DFT results

Calculations on NbRu3P2 (space group Pmc21) with r2SCAN yield a perceptual lightness L* of 80, a redness (a*) of -1, a colour coordinate b* of 3 and a CIE 1976 a,b chroma of 3.
With r2SCAN, we obtain for Sc3AsSe2 (space group C2/m) a perceptual lightness L* of 50, a redness (a*) of -1, a colour coordinate b* of -13 and a CIE 1976 a,b chroma of 13.
Calculations on ScAgBi₂ (space group P4/mmm, No. 123) with r2SCAN yield a perceptual lightness L* of 82, a redness (a*) of 1, a colour coordinate b* of 8 and a CIE 1976 a,b chroma of 8.
Calculations on SrLa₂YIr (space group P4/mmm, No. 123) with r2SCAN yield a perceptual lightness L* of 77, a redness (a*) of -5, a colour coordinate b* of 3 and a CIE 1976 a,b chroma of 6.
Calculations on Ca₂Rh₂Si (space group C2/c, No. 15) with r2SCAN yield a perceptual lightness L* of 77, a redness (a*) of -1, a colour coordinate b* of 2 and a CIE 1976 a,b chroma of 2.
Calculations on Y₂Zn₂Al₃ (space group Cmcm, No. 63) with r2SCAN yield a perceptual lightness L* of 81, a redness (a*) of -1, a colour coordinate b* of 4 and a CIE 1976 a,b chroma of 4.
With r2SCAN, we obtain for La₂PdAu₃Ga₄ (space group P4̄m2, No. 115) a perceptual lightness L* of 81, a redness (a*) of -3, a colour coordinate b* of 11 and a CIE 1976 a,b chroma of 12.
With r2SCAN+rVV10, we obtain for K₃Pd₃As₂ (space group R3̄m, No. 166) a perceptual lightness L* of 57, a redness (a*) of 18, a colour coordinate b* of 12 and a CIE 1976 a,b chroma of 21.
With r2SCAN, we obtain for BaPd₂Zn₉ (space group I4₁/amd, No. 141) a perceptual lightness L* of 85, a redness (a*) of 0.00, a colour coordinate b* of 5 and a CIE 1976 a,b chroma of 5.
Calculations on C₂₀H₈NiS₁₂ (space group P1̄, No. 2) with r2SCAN+rVV10 yield a perceptual lightness L* of 48, a redness (a*) of -4, a colour coordinate b* of -2 and a CIE 1976 a,b chroma of 4.
With r2SCAN, we obtain for HfRhPdGa (space group F4̄3m, No. 216) a perceptual lightness L* of 66, a redness (a*) of 0.00, a colour coordinate b* of -8 and a CIE 1976 a,b chroma of 8.
With r2SCAN, we obtain for Ta₄SnC₂As (space group P6̄m2, No. 187) a perceptual lightness L* of 77, a redness (a*) of 1, a colour coordinate b* of 2 and a CIE 1976 a,b chroma of 2.
With r2SCAN, we obtain for CsPo₂O₆ (space group Fd3̄m, No. 227) a perceptual lightness L* of 39, a redness (a*) of -5, a colour coordinate b* of -13 and a CIE 1976 a,b chroma of 14.
With r2SCAN, we obtain for Ta₃VC₂As₂ (space group P3m1, No. 156) a perceptual lightness L* of 77, a redness (a*) of 1, a colour coordinate b* of 6 and a CIE 1976 a,b chroma of 7.
Calculations on Pd₃Cu₃Zn₂ (space group Pmmm, No. 47) with r2SCAN yield a perceptual lightness L* of 83, a redness (a*) of 0.00, a colour coordinate b* of 3 and a CIE 1976 a,b chroma of 3.
With r2SCAN, we obtain for NiGaGe (space group R-3m) a perceptual lightness L* of 75, a redness (a*) of -2, a colour coordinate b* of -16 and a CIE 1976 a,b chroma of 16.